r2SCAN run on L10 ZnPd finished: strongest Raman line efficiency = 0 ×10⁻⁹ per cm per sr, total Raman efficiency = 0 ×10⁻⁹ per cm per sr
r2SCAN run on cubic CuLaO3 finished: strongest Raman line efficiency = 0 ×10⁻⁹ per cm per sr, total Raman efficiency = 0 ×10⁻⁹ per cm per sr
r²SCAN+rVV10 run on rock-salt LaS finished: strongest Raman line efficiency = 0 ×10⁻⁹ per cm per sr, total Raman efficiency = 0 ×10⁻⁹ per cm per sr
r²SCAN+U run on VBaO3 (Pm-3m) finished: strongest Raman line efficiency = 0 ×10⁻⁹ per cm per sr, total Raman efficiency = 0 ×10⁻⁹ per cm per sr